Computed values

r²SCAN predicts that Au1 Lu1 Ni4 (#216) has an interband ε2 (0.5 eV) of 71, an interband ε2 (0.75 eV) of 54, an interband ε2 (1 eV) of 58, an interband ε2 (1.25 eV) of 41, an interband ε2 (1.5 eV) of 38 and an interband ε2 (2 eV) of 23.

r2SCAN+rVV10 predicts that Ni3Se2(10-11) on SnF3(100) (remark: this method failed a lab check: work of separation) has a work of separation of 0.46 J/m².